Computed values

Calculations on wurtz-stannite Cu2MgSiS4 (110) grown on cubic TbNiSb (100) with r2SCAN+rVV10 yield a work of separation of 0.928 J/m², a shortest distance across of 2.19 Å and an interface dipole of 0.233 eV. With DFT (r2SCAN), we obtain for Ag8Sc [I4/mmm] a unscreened plasma energy of free electrons of 5.04 eV, a least unscreened plasma energy over polarisations of 4.84 eV, a lowest plasmon of 8.26 eV, a plasmonic quality −ε1/ε2 at 633 nm of 0.97, a sunlight absorbed by an opaque piece of 29 % and a daylight through a 10 nm film of 36 %. With DFT (r2SCAN), we obtain for Sn2GaMgBa(100) [I-4m2] (t_film = 9.4 Å) a surface energy of 0.59 J/m2. Calculations on Pd2LaGeP [I4mm] with DFT (r2SCAN) yield a plasma frequency of 4.59 eV, a rms Fermi velocity of 6.28 ×10⁵ m/s, a resistivity times mean free path of 15.0 ×10⁻¹⁶ Ω m², a lowest plasma frequency of 4.17 eV, a highest plasma frequency of 5.33 eV and a resistivity times mean free path along best axis of 11.9 ×10⁻¹⁶ Ω m². Calculations on IrP2O5 [P1] with r2SCAN+rVV10 yield a density of 5.70 g/cm³, an energy above competing phases of 87 meV/atom, a cohesive energy of 5.42 eV/atom and a states at Fermi level of 0.11 per eV per atom. Calculations on Al2CuZnPt4 [Cmmm] with HSEsol (remark: without LO-TO splitting) yield a highest zone-center phonon frequency of 325 cm-1. With DFT (r2SCAN), we obtain for Ca2GeS3 [P-3m1] a mean electron effective mass of 0.37 m_e. Calculations on Sc substituting for Y in Y2Zn2In [P4/mbm] (1 in 12) with DFT (PBEsol) yield a substitution energy of 0.22 eV. Calculations on BiCe3Rb4Te8 [R-3m] with r2SCAN+rVV10 yield an electrons per atom (filled shells, Rb 4p) of 6.0, a band centre from the valence band top (filled shells, Rb 4p) of -11.63 eV, an electrons per atom (filled shells, Ce 5d) of 1.8, an electrons per atom (filled shells, Ce 4f) of 1.2, a band centre from the valence band top (filled shells, Ce 4f) of -0.16 eV and an electrons per atom (filled shells, Bi 6s) of 2.0. With DFT (r2SCAN), we obtain for Au4Ca2SrBa [R-3m] (remark: metallic, and in good metals electrons carry most of the heat) a bulk over shear modulus of 2.33, a longitudinal sound speed of 2.56 km/s, a transverse sound speed of 1.34 km/s, a mean sound speed of 1.50 km/s, a Debye temperature of 146 K and a minimum lattice thermal conductivity of 0.31 W/(m K). With DFT (r2SCAN), we obtain for ZnCuMg2 [Cmcm] an interband ε2 (3 eV) of 7.0 and an interband ε2 (5 eV) of 2.3. With DFT (r2SCAN), we obtain for Zn7In [Fm-3m] an electrons per atom (filled shells, Zn 3d) of 10, a band centre from the Fermi level (filled shells, Zn 3d) of -7.79 eV, an electrons per atom (filled shells, In 5s) of 1.6, a band centre from the Fermi level (filled shells, In 5s) of -6.47 eV, an electrons per atom (filled shells, In 5p) of 3.4 and a band centre from the Fermi level (filled shells, In 5p) of -4.50 eV. With DFT (r2SCAN), we obtain for PdIr2Sc4 [R-3m] a formation energy of -0.98 eV/atom. Calculations on Ga4N3F3 [Cm] with DFT (r2SCAN) yield a formation energy of -1.27 eV/atom. Calculations on Ag3Pt [Pm-3m] with DFT (r2SCAN) yield a rms displacement along one axis at 0 K (Pt) of 0.033 Å and a rms displacement along one axis at 0 K (Ag) of 0.038 Å. With DFT (r2SCAN), we obtain for Ag4Pt3 [C2/m] an interband ε2 (3 eV) of 11 and an interband ε2 (5 eV) of 4.8. Calculations on GeS (germanium monosulfide) [P2_1/m] with HSE06+SOC yield a undoped Seebeck coefficient with scattering by density of states (300 K) of -254 μV/K, a undoped Seebeck coefficient with scattering by density of states (600 K) of -173 μV/K and a undoped Seebeck coefficient with scattering by density of states (900 K) of -154 μV/K. Calculations on Zn3Pt4ScSr2 [P-4m2] with DFT (r2SCAN) yield a formation energy of -0.84 eV/atom. Calculations on SnIrS [P21/c] with HSE06+SOC yield a undoped Seebeck coefficient with scattering by density of states (600 K) of 431 μV/K and a undoped Seebeck coefficient with scattering by density of states (900 K) of 323 μV/K. Calculations on ScMgAg2 [Fm-3m] with DFT (r2SCAN) yield a shear modulus of 32.0 GPa, a Young's modulus of 84.9 GPa, a Poisson ratio of 0.33, a density of 6.26 g/cm³, a hydrostatic bulk modulus of 80.9 GPa and a universal anisotropy index of 1.3. Calculations on Al2B4As3PSb2 [Cm] with PET-OMat-S (machine-learned potential) yield a shear modulus (Hill average) of 62.48 GPa, a Young's modulus (Hill average) of 152.2 GPa, a highest zone-centre vibration of the computed cell of 664.0 cm⁻¹, an energy of mixing from AlB2P2Sb and AlB2As2Sb in the P3m1 structure of -23.93 meV/atom, a Poisson's ratio (Hill average) of 0.218 and a Vickers hardness (empirical estimate) of 9.435 GPa. Calculations on CdZnNa2As2 [P-4m2] with PET-OMat-S (machine-learned potential) yield a lowest optical phonon at the zone centre (negative if imaginary) of 42.94 cm⁻¹. Calculations on the (11-20) face of ScO (scandium monoxide) [R-3m] (t_film = 8.2 Å) with WC yield a work function of 2.01 eV. Calculations on Na3O(OH) [Ima2] with DFT (r2SCAN) yield a field gradient Vzz (H) of 4.40 ×10²¹ V/m², a field gradient's asymmetry (H) of 0.01, a quadrupole coupling size (H) of 0.304 MHz and a highest NQR line (H) of 0.229 MHz. With r2SCAN+rVV10 with HSE06 band edges, we obtain for a tetragonal AlGaAs2 (112) [zincblende (110)]/cubic MgAl2O4 (110) heterostructure a valence offset (film less substrate) of 3.90 eV and a conduction offset (film less substrate) of -1.62 eV. With DFT (r2SCAN), we obtain for BeAs2 [P2_1/c] an electron mass (at 6° from c) of 0.20 m_e, an electron mass (at 6° from the normal to the bc plane) of 0.99 m_e and an electron mass (along b) of 1.8 m_e. Calculations on holes in Zn3TeS2 [Cc] with HSE06+SOC yield a Seebeck coefficient at 900 K (doping 1e+18 per cm³) of 670 μV/K, a Seebeck coefficient at 900 K (doping 1e+19 per cm³) of 473 μV/K, a Seebeck coefficient at 900 K (doping 1e+20 per cm³) of 281 μV/K and a Seebeck coefficient at 900 K (doping 1e+21 per cm³) of 117 μV/K. With r2SCAN+SOC, we obtain for Cu2AgSbSe4 [I-42m] (remark: The undoped crystal's own electrons and holes change the coefficient by 10 μV/K or more up to 10²⁰ per cm³ at 300 K, up to 10²⁰ at 600 K and up to 10²¹ at 900 K, and the second set's often at heavier doping and lower temperature too. Those values, of which some even have their sign reversed, hang on the overlap, and on giving electrons and holes the same relaxation time. r2SCAN can close a real gap) a undoped Seebeck coefficient (300 K) of -7 μV/K, a undoped Seebeck coefficient (600 K) of 9 μV/K and a undoped Seebeck coefficient (900 K) of 30 μV/K. With DFT (r2SCAN), we obtain for Y2TeS2 [P-3m1] a formation energy of -2.15 eV/atom. With r2SCAN+SOC, we obtain for MgAlO(AsO4) [C2/c] a r2SCAN gap with the coupling of 3.30 eV. With DFT (r2SCAN), we obtain for AuRhFe2 [P4/mmm] a calculated band gap with spin-orbit coupling of 0.00 eV. Calculations on Ga4Ti8N(112) [P4/mmm] with DFT (r2SCAN) yield a work function of 3.81 eV.